DFT results

Bi₂TaNbO₈ (space group P2) by HSEsol+SOC => unit cell volume 154.8 Å³, number of formula units Z 1
TaV₂Ga (space group P4/mmm) by r2SCAN => unit cell volume 60.68 Å³, number of formula units Z 1, volume per atom 15.17 Å³
CsCl-type PdIn by rVV10 => unit cell volume 37.04 Å³, number of formula units Z 1, volume per atom 18.52 Å³
Ca2TeSe (space group P4/mmm) by AM05 => unit cell volume 106.7 Å³, number of formula units Z 1, volume per atom 26.69 Å³
Cs₄BiVCl₁₂ (space group R3̄m) by PBE => unit cell volume (hexagonal axes, 54 atoms) 1859 Å³
TaRhNiZn (space group I-4m2) by PBEsol => unit cell volume (Z = 2) 108.1 Å³
Ni₅Ge (space group Cmmm) by PET-OMat-S (machine-learned potential) => unit cell volume (12 atoms) 133.8 Å³
Mn₂HfWO₈ (space group Cmmm) by r2SCAN => unit cell volume 273.9 Å³, number of formula units Z 2
ScTaP₂Cl₂ (space group P6̄m2) by LDA => unit cell volume 107.6 Å³, number of formula units Z 1
LaSc2Rh9 (space group C2/m) by PET-OMAD-S (machine-learned potential) => unit cell volume (24 atoms) 393.7 Å³, volume per atom 16.40 Å³
Ag3AsSe4 (space group P-43m) by PBEsol => unit cell volume 202.4 Å³, number of formula units Z 1
Nd₂NiO₄ (space group Fmmm) by MACE-MPA-0 (machine-learned potential) => unit cell volume (Z = 4) 364.8 Å³
BaCa₄Cd (space group P4/mmm) by r2SCAN => unit cell volume (6 atoms) 246.4 Å³
HfTiVSe₆ (space group P3m1) by r2SCAN+D3(BJ) => unit cell volume 201.4 Å³, number of formula units Z 1
TiGe₃O₈ (space group Immm) by PBE => unit cell volume 240.4 Å³, number of formula units Z 2, volume per atom 10.02 Å³
NbGa3 (space group I4/mmm) by r2SCAN+SOC => unit cell volume (Z = 2) 125.3 Å³